DFT results

CdTe in P63/mmc was studied in DFT-LDA (remark: doubtful: it includes the strain energy of another functional's geometry), where its energy difference ΔE with respect to the zincblende phase equals 142.5 meV/atom.
15R-SiC was studied in PBE+D3(BJ) (remark: doubtful: it includes the strain energy of another functional's geometry), where its energy difference ΔE with respect to the zincblende phase equals -0.46 meV/atom.